Simulation summary

crystal; space group; case; functional; remark; defect formation energy E^f for a mid-gap Fermi level [eV]
ICl₃ (iodine trichloride); P2₁/c, monoclinic; O-for-Cl substitution, site 4e at 0.25 0.75 0.3, in equilibrium with the phases into which the crystal would decompose; r²SCAN+rVV10 with HSE06 band edges; -; 1.79
As3 Be2 P1 Si2; C2, monoclinic; Al-for-Si substitution, in the growth that favours it most; r²SCAN with HSE06 band edges; -; 0.12
Li1 Mo4 Nd2 O16 Tl1; C2/c, monoclinic; Mg-for-Nd substitution, in the growth that favours it most; r²SCAN with HSE06 band edges; further charges may be stable; 0.88
Sr3AlP3; Cmce; interstitial Sr, in the growth that favours it most; r²SCAN+rVV10 with HSE06 band edges; further charges may be stable; 2.40
Er2Ge2O7; P41212; Mg on Er's site, in the growth that favours it most; r²SCAN with HSE06 band edges; -; 0.77
Al₄CO₄ (aluminum tetraoxycarbide); Cmc2₁, orthorhombic; antisite O on the C sublattice, in the growth that favours it most; r²SCAN with HSE06 band edges; -; 2.16
CuMg2InS4; I-42m; Zn on Cu's site, in the growth that favours it most; r²SCAN with HSE06 band edges; further charges may be stable; -0.01
Ca₃WO₆ (tricalcium tungstate); R3̄, rhombohedral; native Ca interstitial, in the growth that favours it most; r²SCAN with HSE06 band edges; further charges may be stable; 0.64